Calculations on Zn34.6Sn6.5Mg5.6O53.3 glass with r2SCAN with HSE06's shift (remark: a learned potential made the glass) yield a refractive index (633 nm) of 2.036.